rhombohedral B2MnO6Zr (R-3, no. 148) (at 600 K) was studied in r2SCAN+U, where its phonon frequency below which 50% of the heat is carried equals 90 cm^-1 and its phonon frequency below which 90% of the heat is carried equals 256 cm^-1.
Sr2CaPd4In3 (P-4m2) was studied in r2SCAN, where its ε′(633 nm) equals -8.5 and its imaginary part of the dielectric function at 633 nm equals 9.9.
tetragonal Zr2PdSb3 (zirconium palladium antimonide) (P-4m2, no. 115) (-1.5% biaxial strain in the (001) plane) was studied in MS-B86bl, where its electronic density of states near the Fermi level (within about 0.2 eV) equals 0.506 states/eV per atom, its E_strain equals 5.066 meV atom⁻¹ and its average in-plane normal stress (+ tensile, − compressive) equals -2.593 GPa.
Within r2SCAN, monoclinic CuPd2Te4 (copper palladium telluride) (C2/m, no. 12) is found to have an electric field gradient Vzz at Cu of -2.04 ×10²¹ V/m², a ηQ(Cu) of 0.01, a Cu quadrupolar coupling constant CQ (absolute value) of 10.8 MHz and a highest Cu NQR frequency of 5.42 MHz.
A 2D form of monoclinic F8Ge2Zr (C2/m, no. 12) (3 layers) was studied in HSE06, where its surface EA equals 2.05 eV.
tetragonal ordered Ga0.5Al0.5Se (I4/mcm, no. 140) (+1.5% biaxial strain in the (001) plane) was studied in PBEsol, where its calculated bandgap energy equals 0.00 eV.
orthorhombic CaSn2S4 (calcium tin sulfide) (Ama2, no. 40) was studied in HSE06, where its calculated minimum vertical gap between the valence and conduction bands equals 2.36 eV, its calculated band-gap energy (incl. SOC) equals 1.89 eV and its calculated lowest direct bandgap including spin-orbit interaction equals 2.22 eV.
hexagonal intermetallic Ba2Ni (P63mc, no. 186) was studied in r2SCAN+rVV10, where its absorption cross section per particle volume (C_abs/V) for a small sphere immersed in water, 400 to 700 nm equals 26 μm²/μm³ and its absorption cross section per particle volume (C_abs/V) for a small sphere immersed in water, 700 to 1350 nm equals 8.7 μm²/μm³.
Within r2SCAN, SrYIn2 (P4/mmm) is found to have a formation energy of -0.52 eV/atom.
hexagonal LuHfPbC (lutetium hafnium lead carbide) (P63mc, no. 186) was studied in PBEsol, where its magnetic moment equals 0.00 μ_B/atom.
Ca3Ga2O12Si3 garnet (at 600 K) was studied in r2SCAN, where its κ_lat without phonon-isotope scattering equals 4.4 W/(m·K), its volumetric specific heat at constant volume equals 3.44 MJ/(m³ K), its heat-capacity-weighted mean anharmonic linewidth relative to frequency (%) equals 2.5 and its third-order force as a percentage of the second-order force for classical thermal displacements equals 19.
monoclinic SrNb2N4 (strontium niobium nitride) (P21/c, no. 14) was studied in HSE06, where its average volume per atom equals 17.2 Å^3/atom.
trigonal DyLuO2S (P3m1, no. 156) was studied in r2SCAN, where its formation energy equals -3.50 eV/atom.
Within r2SCAN shifted to the HSE06 gap, tetragonal yttrium niobate is found to have a no(589 nm) of 2.15 and a refractive index along the c axis at 589 nm of 2.07.
Within r2SCAN+rVV10, C6H8F5NS (P-1) is found to have a number of electrons in occupied 2p states per C atom of 2.8, an occupied C 2p band centre relative to the VBM of -4.23 eV, a number of electrons in occupied 1s states per H atom of 0.6, an occupied H 1s band centre relative to the VBM of -5.12 eV, a number of electrons in occupied 2p states per N atom of 3.5 and an occupied N 2p band centre relative to the VBM of -6.06 eV.
orthorhombic intermetallic NiCuAl (Cmcm, no. 63) was studied in N12, where its calculated bandgap energy equals 0.00 eV.